- ordered Ba₀.₅Ca₀.₅WS₄ in I4̄: r2SCAN unit cell volume (24 atoms) 639.5 Å³, volume per atom 26.65 Å³
- CsCl-type CaPd in Pm-3m: PET-OMAD-S (machine-learned potential) unit cell volume 41.68 Å³, number of formula units Z 1, volume per atom 20.84 Å³
- CoPt₂ in C2/m: SOGGA11 unit cell volume 85.08 Å³, number of atoms in the cell 6
- Mg2HgSeTe2 in Cm: HSE06 volume of the unit cell (12 atoms) 381.0 Å³
- Sr₃TeS₂ in P3̄m1: r2SCAN unit cell volume (Z = 2) 368.3 Å³
- pyrochlore Pr₂Ir₂O₇: r2SCAN cell volume V 1140 Å³, number of formula units Z 8, volume per atom 12.95 Å³
- Cu2Te in Cmcm: HSE06+D3(BJ) (remark: doubtful: it relaxed to a cell whose proportions differ from the given one's by over 8%) volume of the conventional unit cell 221.3 Å³, number of formula units Z 4, volume per atom 18.44 Å³
- Hf₂ZrTa₂Fe₂Os₅Ir₃Al₅ in C2: r2SCAN cell volume 594.0 Å³, number of atoms in the cell 40, volume per atom 14.85 Å³
- erbium monobismuthide in Fm3̄m: revTPSS unit cell volume 239.3 Å³, number of atoms in the cell 8, volume per atom 29.91 Å³
- Tl₂TeS₄ in C2/m: r²SCAN+rVV10 unit cell volume 368.6 Å³, number of atoms in the cell 14
- Eu(OH)₂Br in P2₁/m: r²SCAN+rVV10 unit-cell volume (Z = 2) 154.3 Å³, volume per atom 12.86 Å³
- LaIrIn3 in I4mm: HSE06 conventional cell volume (Z = 2) 244.4 Å³
- Mg₂Mn₉GaO₁₆ in R3m: PBE+U unit-cell volume (hexagonal axes, Z = 3) 961.0 Å³
- CaSiCl in R3̄m: r²SCAN+rVV10 volume of the unit cell (hexagonal axes) 434.0 Å³, number of atoms in the cell 18, volume per atom 24.11 Å³
- Ir₂Sb₃N in P2₁: r2SCAN cell volume 250.7 Å³, number of atoms in the cell 12
- LaSc₃O₆ in R3̄: PBEsol cell volume (hexagonal axes, 30 atoms) 413.6 Å³